First-principles data

With r2SCAN meta-GGA, we obtain for Cu9Ag (Cmmm) an avg. Bader vol. (Cu) of 11.7 Å3 and an avg. Bader vol. (Ag) of 15.4 Å3.
Calculations on monoclinic Al1 Ba1 H4 I1 (C2/m) with r2SCAN meta-GGA yield an avg. Bader vol. (Ba) of 27.8 Å3, an avg. Bader vol. (Al) of 6.0 Å3, an avg. Bader vol. (H) of 13.5 Å3 and an avg. Bader vol. (I) of 52.6 Å3.
With r2SCAN meta-GGA, we obtain for orthorhombic Ir1 La2 Si1 (Amm2) an avg. Bader vol. (La) of 23.7 Å3, an avg. Bader vol. (Ir) of 29.9 Å3 and an avg. Bader vol. (Si) of 23.8 Å3.
Calculations on rhombohedral Ba4 Pd3 (R-3m) with r2SCAN meta-GGA yield an avg. Bader vol. (Ba) of 30.4 Å3 and an avg. Bader vol. (Pd) of 37.0 Å3.
With r2SCAN meta-GGA, we obtain for tetragonal Ag1 Ca1 F1 S1 (P4/nmm) an avg. Bader vol. (Ag) of 17.6 Å3, an avg. Bader vol. (Ca) of 12.5 Å3, an avg. Bader vol. (S) of 25.4 Å3 and an avg. Bader vol. (F) of 12.9 Å3.
With r2SCAN meta-GGA, we obtain for Sr3(AsO4)2 (P21/c) an avg. Bader vol. (Sr) of 18.5 Å3, an avg. Bader vol. (As) of 7.9 Å3 and an avg. Bader vol. (O) of 18.4 Å3.
Calculations on tetragonal Hf5 Mn1 Sb2 (I4/mcm) with r2SCAN meta-GGA yield an avg. Bader vol. (Hf) of 17.4 Å3, an avg. Bader vol. (Mn) of 19.6 Å3 and an avg. Bader vol. (Sb) of 29.5 Å3.
With r2SCAN meta-GGA, we obtain for rhombohedral As2 Sc1 Y1 (R-3m) an avg. Bader vol. (Y) of 15.3 Å3, an avg. Bader vol. (Sc) of 11.3 Å3 and an avg. Bader vol. (As) of 31.8 Å3.
Calculations on tetragonal Ag8 Ca1 Cu4 (I4/mmm) with r2SCAN meta-GGA yield an avg. Bader vol. (Ca) of 13.9 Å3, an avg. Bader vol. (Cu) of 13.5 Å3 and an avg. Bader vol. (Ag) of 18.5 Å3.
Calculations on monoclinic Mn1 S5 Zn4 (Cm) with r2SCAN meta-GGA yield an avg. Bader vol. (Zn) of 13.1 Å3, an avg. Bader vol. (Mn) of 13.8 Å3 and an avg. Bader vol. (S) of 26.6 Å3.
Calculations on La4YAu5 (P4/mmm) with r2SCAN meta-GGA yield an avg. Bader vol. (La) of 22.7 Å3, an avg. Bader vol. (Y) of 15.8 Å3 and an avg. Bader vol. (Au) of 30.8 Å3.
With r2SCAN+rVV10, we obtain for monoclinic Cu1 Ir1 Sr6 (C2/m) an avg. Bader vol. (Sr) of 37.0 Å3, an avg. Bader vol. (Ir) of 62.7 Å3 and an avg. Bader vol. (Cu) of 54.0 Å3.
With r2SCAN meta-GGA, we obtain for tetragonal Ag1 Ca2 Ga7 (P4mm) an avg. Bader vol. (Ca) of 14.7 Å3, an avg. Bader vol. (Ag) of 24.4 Å3 and an avg. Bader vol. (Ga) of 20.6 Å3.
Calculations on monoclinic Cl9 K2 Ta3 (C2/m) with r2SCAN+rVV10 yield an avg. Bader vol. (K) of 21.4 Å3, an avg. Bader vol. (Ta) of 13.8 Å3 and an avg. Bader vol. (Cl) of 29.0 Å3.
Calculations on tetragonal Hf2 Ir9 Sc1 (P4/mmm) with r2SCAN meta-GGA yield an avg. Bader vol. (Sc) of 8.7 Å3, an avg. Bader vol. (Hf) of 10.8 Å3 and an avg. Bader vol. (Ir) of 16.9 Å3.
Calculations on orthorhombic As1 H2 Rb1 (Pmmn) with r2SCAN meta-GGA yield an avg. Bader vol. (Rb) of 31.4 Å3, an avg. Bader vol. (As) of 43.1 Å3 and an avg. Bader vol. (H) of 11.1 Å3.
Calculations on Np3Se4 (I-43d) with r2SCAN meta-GGA yield an avg. Bader vol. (Np) of 21.7 Å3 and an avg. Bader vol. (Se) of 27.6 Å3.
Calculations on LiBiI4 (P2/m) with r2SCAN+rVV10 yield an avg. Bader vol. (Li) of 4.2 Å3, an avg. Bader vol. (Bi) of 24.2 Å3 and an avg. Bader vol. (I) of 48.7 Å3.
Calculations on cubic Bi1 Ca1 Pd1 (F-43m) with r2SCAN+rVV10 yield an avg. Bader vol. (Ca) of 13.9 Å3, an avg. Bader vol. (Pd) of 25.6 Å3 and an avg. Bader vol. (Bi) of 36.2 Å3.
With r2SCAN meta-GGA, we obtain for trigonal O9 Pa1 Rb3 U2 (P-3m1) an avg. Bader vol. (Rb) of 22.3 Å3, an avg. Bader vol. (Pa) of 15.7 Å3, an avg. Bader vol. (U) of 15.4 Å3 and an avg. Bader vol. (O) of 14.8 Å3.
Calculations on tetragonal Co2 In1 Zr2 (P4/mbm) with r2SCAN meta-GGA yield an avg. Bader vol. (Zr) of 14.7 Å3, an avg. Bader vol. (Co) of 17.4 Å3 and an avg. Bader vol. (In) of 23.0 Å3.
Calculations on orthorhombic Br1 K1 O2 S1 (Pmmn) with r2SCAN+rVV10 yield an avg. Bader vol. (K) of 21.0 Å3, an avg. Bader vol. (S) of 12.7 Å3, an avg. Bader vol. (Br) of 36.0 Å3 and an avg. Bader vol. (O) of 19.1 Å3.
With r2SCAN+rVV10, we obtain for monoclinic Ba3 Bi3 Ge2 (C2/m) an avg. Bader vol. (Ba) of 29.8 Å3, an avg. Bader vol. (Ge) of 30.6 Å3 and an avg. Bader vol. (Bi) of 43.4 Å3.
Calculations on orthorhombic ordered V3Sn0.75Ge0.25 (Pmmm) with r2SCAN meta-GGA yield an avg. Bader vol. (V) of 12.7 Å3, an avg. Bader vol. (Sn) of 22.4 Å3 and an avg. Bader vol. (Ge) of 18.7 Å3.
With r2SCAN meta-GGA, we obtain for monoclinic Co1 Mn2 Te4 (C2/m) an avg. Bader vol. (Co) of 13.0 Å3, an avg. Bader vol. (Mn) of 12.9 Å3 and an avg. Bader vol. (Te) of 31.6 Å3.
Calculations on monoclinic ordered CuIn0.5Al0.5SeS (C2) with r2SCAN meta-GGA yield an avg. Bader vol. (Cu) of 14.8 Å3, an avg. Bader vol. (In) of 19.4 Å3, an avg. Bader vol. (Al) of 5.9 Å3, an avg. Bader vol. (Se) of 30.8 Å3 and an avg. Bader vol. (S) of 27.1 Å3.
Calculations on cubic H6 Ir1 Na1 Rb2 (Fm-3m) with r2SCAN meta-GGA yield an avg. Bader vol. (Rb) of 25.8 Å3, an avg. Bader vol. (Na) of 10.9 Å3, an avg. Bader vol. (Ir) of 20.3 Å3 and an avg. Bader vol. (H) of 10.0 Å3.
With r2SCAN meta-GGA, we obtain for triclinic As16 Ca11 Si9 (P1) an avg. Bader vol. (Ca) of 14.4 Å3, an avg. Bader vol. (Si) of 15.1 Å3 and an avg. Bader vol. (As) of 34.6 Å3.
With r2SCAN meta-GGA, we obtain for rhombohedral Cr1 H6 Na3 (R-3) an avg. Bader vol. (Na) of 9.5 Å3, an avg. Bader vol. (Cr) of 11.4 Å3 and an avg. Bader vol. (H) of 12.0 Å3.
Calculations on tetragonal Ba2 Cu2 Eu2 O11 Ti2 (P4/mmm) with r2SCAN+U yield an avg. Bader vol. (Ba) of 21.6 Å3, an avg. Bader vol. (Eu) of 14.7 Å3, an avg. Bader vol. (Cu) of 9.8 Å3, an avg. Bader vol. (Ti) of 6.5 Å3 and an avg. Bader vol. (O) of 12.1 Å3.
With r2SCAN meta-GGA, we obtain for Ca3ZnSi2 (Pnma) an avg. Bader vol. (Ca) of 15.8 Å3, an avg. Bader vol. (Zn) of 22.1 Å3 and an avg. Bader vol. (Si) of 40.1 Å3.
Calculations on monoclinic Ba1 Bi1 O6 Sr2 (P21/c) with r2SCAN meta-GGA yield an avg. Bader vol. (Ba) of 24.1 Å3, an avg. Bader vol. (Sr) of 17.6 Å3, an avg. Bader vol. (Bi) of 12.7 Å3 and an avg. Bader vol. (O) of 16.5 Å3.